crystal & space group & functional & result \\
\hline
monoclinic NiFe3O5F & P2_1 & r2SCAN+U & density 5.27 g/cm³; energy above competing phases 30 meV/atom \\
trigonal ordered Hg0.5Zn0.5Se & P3m1 & PBE & formation energy -0.4 eV/atom \\
monoclinic FeScGe2O7 & C2 & r2SCAN+U & density 4.52 g/cm³; energy above competing phases 34 meV/atom \\
hexagonal SrPtSb & P-6m2 & r2SCAN & volume 27 Å³/atom \\